Calculated properties

[HSE03] Ni2AuCuSn4 (space group P-3m1), Bi substituting for Sn (next to 3 Cu and 3 Ni), 1 in 16: DOS within ~0.4 eV of EF = 0.344 states/eV per atom
[r²SCAN with HSE06 band edges] monoclinic HfO2, Au dopant on a Hf site (Au_Hf): charge-state transition level (−1/−2) referenced to the VBM = 3.26 eV, charge-state transition level (−1/−2) under the CBM = 2.43 eV, charge-state transition level (−2/−3) referenced to the VBM = 3.77 eV, charge-state transition level (−2/−3) under the CBM = 1.92 eV
[r²SCAN+U] MnMoO4 (space group I41md): stabilization energy of the best altermagnetic state over the best non-altermagnetic state = -99.0 meV per magnetic atom
[HISS] MgSc2SnO6, (10-10) film, about 9 Å thick (on the ordered crystal's own axes): CBM depth below vacuum = 3.50 eV
[BEEF-vdW] La3 Mg2 Sn1 (space group Cmmm), [010] axis strained uniaxially by -1.2%: DOS within ~0.2 eV of EF = 1.032 states/eV per atom, ΔE vs. the undeformed cell = 0.526 meV/atom, axial stress under uniaxial loading (tensile positive) = -0.423 GPa
[DFT-r2SCAN] Mg1 Sc4 Zr1 (space group P4/mmm), Lu dopant on a Sc site (Lu_Sc) (next to 8 Sc and 4 Zr), 1 out of 16: unit-cell parameter a = 3.254 Å, unit cell dimension c = 13.75 Å, mean distance between the dopant and its 12 nearest neighbours = 3.279 Å, volume change per atom = 0.709 %
[DFT-HSE06] Mg1 Ni1 Sc1 (space group P4/mmm), neutral O interstitial (O_i), supercell of 24 atoms: DOS within ~0.4 eV of EF = 0.416 states/eV per atom
[DFT-HSE06] Mg2Cd3TeS4 (space group I-4m2): calculated E_gap = 1.77 eV